Calculated properties

r2SCAN+rVV10 gives Cs$_{2}$PdSn$_{4}$ (Ccce) a cell volume of 1178 Å³ and a number of atoms in the cell of 28. r2SCAN predicts that Li$_{2}$Ag$_{7}$Al$_{3}$ (I4/mmm) has a volume of the conventional unit cell (24 atoms) of 382.1 Å³. r2SCAN gives NiSi (Pmmn) a volume of the unit cell (Z = 2) of 45.22 Å³. PET-OMAD-S (machine-learned potential) gives SnSe$_{2}$ (Fd$\bar{3}$m) a cell volume V of 1249 Å³ and a number of atoms in the cell of 48. r2SCAN predicts that GdCu$_{4}$In (F$\bar{4}$3m) has a unit cell volume (Z = 4) of 374.2 Å³. r2SCAN gives Sc$_{4}$Al$_{3}$Sn (Pmm2) a cell volume V of 175.4 Å³ and a number of atoms in the cell of 8. PET-OMat-S (machine-learned potential) predicts that Rh$_{5}$Cd (P4/mmm) has a cell volume of 89.80 Å³ and a number of formula units Z of 1. r2SCAN+rVV10 gives TlPaO$_{3}$ (Pm$\bar{3}$m) a unit cell volume of 83.10 Å³ and a number of formula units Z of 1. r2SCAN predicts that GaAlBN$_{3}$ (Imm2) has a unit cell volume (12 atoms) of 109.1 Å³. r2SCAN gives ScIr$_{2}$Si$_{2}$ (I4/mmm) a volume of the unit cell of 156.1 Å³ and a number of formula units Z of 2. r2SCAN predicts that Hf3ZrO8 (I-42m) has a volume of the unit cell of 267.6 Å³ and a number of formula units Z of 2. rigid-ion Morse (force field) predicts that GeZrO$_{4}$ (P2$_{1}$/m) (remark: doubtful: it relaxed to a cell whose proportions differ from the given one's by over 8%) has a cell volume V (Z = 2) of 143.6 Å³ and a volume per atom of 11.96 Å³. PBE predicts that Sc$_{2}$WB$_{6}$ (P6/mmm) has a unit cell volume of 83.79 Å³, a number of formula units Z of 1 and a volume per atom of 9.310 Å³. PBEsol gives HfV$_{4}$N$_{5}$ (I4/m) a conventional cell volume (Z = 2) of 184.0 Å³. r2SCAN gives BaAl$_{2}$Ge$_{2}$O$_{8}$ (P$\bar{3}$) a cell volume V of 203.3 Å³, a number of formula units Z of 1 and a volume per atom of 15.64 Å³. r2SCAN predicts that Pb$_{3}$Ti$_{2}$SnO$_{9}$ (Cm) has a volume of the conventional unit cell of 389.9 Å³ and a number of formula units Z of 2. HSE06 predicts that CsGaS$_{2}$-mC16 (C2/c) has a unit cell volume (Z = 4) of 519.7 Å³. HSE06 gives LiF a cell volume V of 64.48 Å³, a number of atoms in the cell of 8 and a volume per atom of 8.060 Å³. PBE predicts that SbPbS2 (P63/mmc) has a conventional cell volume (8 atoms) of 229.1 Å³. r2SCAN+U+rVV10 predicts that TlPbCoCl5 (C2/c) has a unit cell volume of 964.5 Å³ and a number of formula units Z of 4. r2SCAN predicts that Ba$_{3}$Sn$_{3}$Bi$_{4}$ (Cmmm) has a volume of the conventional unit cell (20 atoms) of 718.4 Å³. r2SCAN gives TiRu$_{4}$Si$_{3}$ (Pmmm) a conventional cell volume (Z = 1) of 102.5 Å³ and a volume per atom of 12.81 Å³. r2SCAN+rVV10 gives CoNi$_{2}$Zn$_{2}$P$_{2}$S$_{2}$ (R$\bar{3}$m) a cell volume V (hexagonal axes) of 1656 Å³ and a number of formula units Z of 12. PBE+D3(BJ) predicts that PtS$_{2}$ (P$\bar{3}$m1) has a unit cell volume of 51.77 Å³ and a number of atoms in the cell of 3. MACE-MPA-0 (machine-learned potential) predicts that ErSnGe (Cmcm) has a conventional cell volume (12 atoms) of 283.0 Å³. PBE predicts that Cs$_{2}$Sb (Pnma) (remark: it relaxed far from the starting structure) has a unit cell volume of 1226 Å³, a number of atoms in the cell of 24 and a volume per atom of 51.09 Å³. PBE predicts that SnCd$_{6}$SeTe$_{6}$ (Cm) has a unit cell volume (28 atoms) of 817.3 Å³. r2SCAN gives Sr$_{2}$Fe$_{3}$PoO$_{6}$ (P4$_{2}$/mmc) a unit cell volume (48 atoms) of 952.3 Å³. PBE predicts that Ca3SiO (Imma) has a unit-cell volume (20 atoms) of 422.6 Å³. r2SCAN predicts that vysotskite (PdS) (P42/m) has a cell volume of 278.1 Å³ and a number of atoms in the cell of 16. r2SCAN gives Ni$_{9}$Au$_{2}$O$_{13}$ (Cm) a cell volume of 1567 Å³ and a number of formula units Z of 6. PBEsol gives Mg$_{2}$NiCuGeP (Pmm2) a cell volume V (Z = 1) of 90.00 Å³.